| Formula | Space group | Functional | Result |
|---|---|---|---|
| GaAl3B2N6 | #8 | LDA | cell volume 260.5 Å³; number of formula units Z 2 |
| NbAs (niobium arsenide) | #59 | r2SCAN | cell volume (Z = 8) 278.7 Å³; volume per atom 17.42 Å³ |
| Cu2Bi4Te | #166 | r2SCAN+rVV10 | cell volume (hexagonal axes, Z = 6) 1206 Å³ |
| HfPd2Si2 | #139 | PET-OMAD-S (machine-learned potential) | cell volume (10 atoms) 153.2 Å³; volume per atom 15.32 Å³ |
| Mn3FeS6 | R-3 | r2SCAN | cell volume (hexagonal axes) 530.4 Å³; number of atoms in the cell 30 |
| Y5AlN6 | #157 | PBEsol | cell volume 188.8 Å³; number of atoms in the cell 12 |
| Rh2Sn6Ge | #164 | r2SCAN | cell volume (72 atoms) 1762 Å³; volume per atom 24.47 Å³ |
| LaCuOS (lanthanum copper oxysulfide) | #129 | PBE | cell volume (8 atoms) 136.6 Å³; volume per atom 17.07 Å³ |
| Tl3TaS4 | #217 | r2SCAN | cell volume 464.8 Å³; number of formula units Z 2 |
| TaPd | #129 | r2SCAN | cell volume 65.56 Å³; number of atoms in the cell 4; volume per atom 16.39 Å³ |
| Fe11Cr(CO3)12 | P-1 | r2SCAN+U | cell volume (Z = 1) 589.8 Å³ |
| CrBr2 | C2/m | r2SCAN+rVV10 | cell volume (Z = 2) 158.6 Å³ |
| La4HfZrRu2As4O4 | #121 | PBEsol | cell volume 602.0 Å³; number of formula units Z 2 |
| Al3B5N8 | #6 | PBE+D3(BJ) | cell volume (16 atoms) 155.4 Å³ |
| W3GaAl3Ge2 | #5 | PET-OMat-S (machine-learned potential) | cell volume 275.7 Å³; number of formula units Z 2 |
| Ru7Co | #47 | PBE | cell volume (Z = 1) 107.7 Å³; volume per atom 13.46 Å³ |
| PdPtBi | #12 | r2SCAN | cell volume (Z = 4) 241.3 Å³ |
| CsAgIBr | #63 | r2SCAN+rVV10 | cell volume (Z = 4) 582.1 Å³ |
| LaSbO3 | #62 | HSE06 | cell volume 333.2 Å³; number of atoms in the cell 20 |
| Ca3In2O6 | I4/mmm | r2SCAN+D3(BJ) | cell volume (22 atoms) 315.0 Å³ |
| ordered Ga0.75In0.25N | #65 | LDA | cell volume (16 atoms) 158.9 Å³; volume per atom 9.933 Å³ |
| α-samarium | #166 | rev-vdW-DF2 | cell volume (hexagonal axes) 292.3 Å³; number of atoms in the cell 9 |
| Ta2VB4 | #71 | HSEsol | cell volume (14 atoms) 134.3 Å³ |
| anti-Ruddlesden-Popper Ba4Sb2O | #139 | LDA | cell volume (Z = 2) 475.5 Å³ |